Calculated properties

With r²SCAN, we obtain for Al4NP3 (space group Amm2) a conventional cell volume of 280.6 Å³ and a number of atoms in the cell of 16.
Calculations on Hf4Pt3NiGe4 (space group R3m) with SCAN yield a conventional cell volume (hexagonal axes, 36 atoms) of 650.2 Å³ and a volume per atom of 18.06 Å³.